DFT results

At the DFT-r2SCAN level, orthorhombic BaInPd2 (Pmmn) shows an energy above hull of 0.0 meV/atom, a cohesive energy of 3.86 eV/atom, a states at Fermi level of 0.34 per eV per atom, an unenhanced Sommerfeld coefficient of 3.20 mJ/(mol K²) and a density of 7.45 g/cm³.

At the DFT-r2SCAN level, monoclinic GaLa2Ni2 (C2/c) shows an energy above hull of 13 meV/atom, a cohesive energy of 4.46 eV/atom, a states at Fermi level of 0.68 per eV per atom, an unenhanced Sommerfeld coefficient of 8.05 mJ/(mol K²) and a density of 7.55 g/cm³.

According to PBEsol+DMFT, monoclinic As4AuFe (P2/m) has an electronic heat capacity coefficient γ of 7.788 mJ/(mol K²).

According to PBEsol+DMFT, CGaTi2 MAX phase (uniaxial [0001] strain of -2.4%) has an electronic heat capacity coefficient γ of 3.392 mJ/(mol K²).

According to r2SCAN+rVV10, amorphous N55Si30B15 at 2.854 g/cm³ (remark: a learned potential made the glass) has a vibrational entropy at 300 K of 1.080 k_B per atom and a zero-point energy of 120 meV/atom.

According to DFT-r2SCAN, CaBi6O4(PO4)4 (P-1) has an isochoric heat capacity (50 K) of 136 J/(mol K), an isochoric heat capacity (100 K) of 282 J/(mol K), an isochoric heat capacity (200 K) of 456 J/(mol K), an isochoric heat capacity (298 K) of 558 J/(mol K), an isochoric heat capacity (600 K) of 691 J/(mol K) and an isochoric heat capacity (1000 K) of 741 J/(mol K).

According to DFT-r2SCAN, tetragonal Pd6SbSnTe (I4mm) has an energy above hull of 32 meV/atom, a cohesive energy of 4.06 eV/atom, a states at Fermi level of 0.30 per eV per atom, an unenhanced Sommerfeld coefficient of 6.30 mJ/(mol K²), a density of 9.89 g/cm³ and a formation energy with spin-orbit coupling of -0.422 eV/atom.

At the DFT-r2SCAN level, Sc3GaO (Pm-3m) shows a lowest optical phonon at the zone centre (negative if imaginary) of 148.5 cm⁻¹, a mean linear thermal expansion coefficient at 300 K of 10.92 10⁻⁶/K, a mean Grüneisen parameter at 300 K of 1.634, a heat capacity at constant pressure at 300 K of 113.55 J/(mol K) and an entropy at 298.15 K of 134.65 J/(mol K).

At the DFT-r2SCAN level, orthorhombic AuCSbSc4 (Cmcm) shows an energy above hull of 35 meV/atom, a cohesive energy of 5.10 eV/atom, a states at Fermi level of 0.47 per eV per atom, an unenhanced Sommerfeld coefficient of 7.77 mJ/(mol K²), a density of 6.02 g/cm³ and a formation energy with spin-orbit coupling of -0.870 eV/atom.

According to PBEsol+DMFT, Nb2PdTe4 (C2/m) has an electronic heat capacity coefficient γ of 11.340 mJ/(mol K²).

At the DFT-r2SCAN level, rhombohedral Fe8Mg3Zr (R3m) shows an energy above hull of 112 meV/atom, a cohesive energy of 3.96 eV/atom, a states at Fermi level of 0.75 per eV per atom, an unenhanced Sommerfeld coefficient of 21.4 mJ/(mol K²) and a density of 5.84 g/cm³.

According to DFT-r2SCAN, CrB-type BTi has an energy above hull of 0.0 meV/atom, a cohesive energy of 6.33 eV/atom, a states at Fermi level of 0.46 per eV per atom, an unenhanced Sommerfeld coefficient of 2.18 mJ/(mol K²) and a density of 4.60 g/cm³. Experimentally, BTi (Pnma) has a cohesive energy of 279 kcal/mol (298 K), a Sommerfeld coefficient of 2.96 mJ/(mol K²) and a density of 4.57 g/cm³.

At the DFT-r2SCAN level, trigonal CeMg2Rh3 (P-3m1) shows an energy above hull of 0.0 meV/atom, a cohesive energy of 4.62 eV/atom, a states at Fermi level of 0.34 per eV per atom, an unenhanced Sommerfeld coefficient of 4.80 mJ/(mol K²) and a density of 8.20 g/cm³.

According to DFT-r2SCAN, Hf2Ni3Si (P63/mmc) has an energy above hull of 50 meV/atom, a cohesive energy of 5.88 eV/atom, a states at Fermi level of 0.72 per eV per atom, an unenhanced Sommerfeld coefficient of 10.20 mJ/(mol K²), a density of 11.36 g/cm³ and a formation energy with spin-orbit coupling of -0.659 eV/atom.

At the r2SCAN+rVV10 level, triclinic Br3Gd2N (P-1) shows a vibrational entropy (50 K) of 37.2 J/(mol K), a vibrational entropy (100 K) of 94.2 J/(mol K), a vibrational entropy (200 K) of 174.0 J/(mol K), a vibrational entropy (298 K) of 227.4 J/(mol K), a vibrational entropy (600 K) of 326.4 J/(mol K) and a vibrational entropy (1000 K) of 402.0 J/(mol K).

According to PBEsol+DMFT, the (0001) surface of Ni3Ge2 (R-3m) (18.3 Å film) has an electronic heat capacity coefficient γ of 8.275 mJ/(mol K²).